- Pt5Se7Te3 (space group P1), Sb substituting for Te (site 3 of 3), 1 in 6: r2SCAN+D3(BJ) substitution energy -0.07 eV
- Sr2ZnS3 (space group Pnma), interstitial S, in the growth that favours it most: r2SCAN with HSE06 band edges ΔE_f(q = +2) with the Fermi energy at the VBM 0.33 eV, ΔE_f(q = +1) with the Fermi energy at the VBM 0.65 eV, ΔE_f(q = 0) with the Fermi energy at the VBM 1.17 eV, ΔE_f(q = -1) with the Fermi energy at the VBM 4.49 eV, ΔE_f(q = -2) with the Fermi energy at the VBM 6.94 eV
- MoP/GaN(10-10) metal-semiconductor junction: r2SCAN meta-GGA interfacial energy 2.30 J m-2
- Bi (space group C2/m): r2SCAN+rVV10 ρλ figure of merit along the worst transport axis 12.8 ×10⁻¹⁶ Ω m²
- orthorhombic AgAl4Se7 (space group Pmn21): r2SCAN+rVV10 ⟨V_Bader⟩(Ag) 27.8 Å3, ⟨V_Bader⟩(Al) 6.4 Å3, ⟨V_Bader⟩(Se) 37.6 Å3
- fluorite-type PtGa2 (space group Fm-3m): r2SCAN meta-GGA per-axis rms displacement of Pt atoms from equilibrium at 0 K 0.036 Å, per-axis rms displacement of Ga atoms from equilibrium at 0 K 0.044 Å
- (100)-oriented monoclinic Ga2AlAs3 surface (space group C2), film thickness 18.0 Å: GGA-PBEsol surface ionisation energy 5.06 eV
- monoclinic C11H22N2S4 (space group P21): r2SCAN+rVV10 effective mass of electrons 3.50 mₑ
- rhombohedral ordered Mg0.5Hg0.5S (space group R-3m): r2SCAN+D3(BJ) enthalpy of formation -0.95 eV per atom
- cubic antiperovskite Mg3SbN: r2SCAN meta-GGA highest phonon frequency ω_max 540 cm⁻¹, highest zone-center longitudinal optical phonon frequency 530 cm⁻¹, phonon band centre 257 cm⁻¹, Debye temperature from the mean phonon frequency 492 K, width of the largest phonon bandgap 0 cm⁻¹, E_ZPE 47.7 meV per atom
- triclinic Ni13Ga2 (space group P-1): r2SCAN meta-GGA D(E_F) 1.02 per eV per atom
- AgCoCl3 (space group Cmc21): HSE06+D3(BJ) computed E_gap 3.29 eV